Calculated properties

IrNbTi$_2$ (Fm-3m, #225)
functional: DFT-r2SCAN
bare Drude plasma energy: 6.21 eV
first (lowest) plasmon energy: 13.11 eV
solar absorptance of an opaque sample: 34 %
T$_{vis}$ of a 10 nm film: 16 %
mean imaginary dielectric constant ε₂ due to interband transitions at wavelengths of 800 to 2500 nm: 52

InTe$_2$ (Cmce, #64)
functional: r²SCAN+rVV10
calculated E$_g$ (direct): 1.03 eV

CoFeZr (Imma, #74)
functional: GAM
DOS near E$_F$ (about ±0.2 eV): 1.081 states/eV per atom
spin polarization P close to the Fermi level: -27.24 %
largest local spin magnetic moment μ$_{spin}$: 2.499 μ_B

BaPtIn2Sn (I4mm)
functional: DFT-r2SCAN
shear modulus: 25.4 GPa
elastic modulus (E): 67.0 GPa
Poisson ratio: 0.32
density: 8.35 g/cc
incompressibility K: 61.5 GPa
universal anisotropy: 0.22

SnZn$_2$Mg$_3$ (P4/mmm, #123)
functional: DFT-r2SCAN
maximum ρλ over the transport axes: 10.3 ×10⁻¹⁶ Ω m²

Nb$_3$Te$_2$ (P2$_1$/m, #11)
functional: DFT-r2SCAN
minimum niobium–tellurium bond distance d$_{min}$: 2.81 Å
d$_{NN}$(Nb–Nb): 2.84 Å

Ga$_2$MgGeN$_4$ (I-42m, #121), Li interstitial defect
functional: DFT-r2SCAN
remark: may include the filling of a band
binding energy of a single interstitial Li atom: -1.70 eV
voltage on addition of one Li atom: -1.70 V

ordered GeS$_{0.5}$Te$_{0.5}$ (R3m, #160)
functional: optB88-vdW
wavenumber of the lowest-lying optical phonon at the Brillouin zone centre (negative if imaginary): 60.32 cm-1

C$_{15}$H$_{18}$O$_4$S (P-1, #2)
functional: r²SCAN+rVV10 shifted to the HSE06 gap
long-wavelength refractive index: 1.71
electronic contribution to the dielectric constant: 2.93
refractive index at a wavelength of 589 nm: 1.74
long-wavelength refractive-index anisotropy: 0.129
optical birefringence at 589 nm: 0.143
V-number: 34

YPt2CdBi2 (I-42d)
functional: r²SCAN+rVV10
shear modulus: 35 GPa
elastic modulus (E): 94 GPa

GaInAu$_2$Sr (P4/nmm, #129)
functional: DFT-r2SCAN
mean atomic volume: 23.3 Å^3/atom

ordered Ga$_{0.75}$Al$_{0.25}$Sb$_{0.25}$As$_{0.75}$ (Pmm2, #25)
functional: DFT-r2SCAN
mean atomic volume: 24.3 Å^3/atom

B$_2$AsP (I-42d, #122)
functional: DFT-r2SCAN
conduction-band effective mass: 0.31 mₑ

Zn$_3$AuCo$_2$ (Cmmm, #65)
functional: DFT-r2SCAN
mean combined spin moment of each Co atom and the polarization it induces: 1.51 μ_B

GeSi$_2$O$_6$ (C222, #21), (001) biaxial strain, ε = +0.8%
functional: DFT-r2SCAN
strain energy E$_s$: 0.544 meV atom⁻¹
⟨σ$_∥$⟩ (tension positive): 0.956 GPa

Ti$_2$Sc$_3$Ge$_3$ (10-12) (P6$_3$/mcm, #193)
functional: DFT-r2SCAN
work function: 3.89 eV